First-principles data

Fe2TiGa (No. 225) was studied in DFT-r2SCAN, where its occupation n_3d per Fe atom equals 6.7, its EF-referenced center of mass of the occupied Fe 3d partial DOS equals -2.65 eV, its occupation n_3d per Ti atom equals 3.0, its EF-referenced center of mass of the occupied Ti 3d partial DOS equals -2.00 eV, its occupation n_4s per Ga atom equals 1.2 and its EF-referenced center of mass of the occupied Ga 4s partial DOS equals -7.55 eV.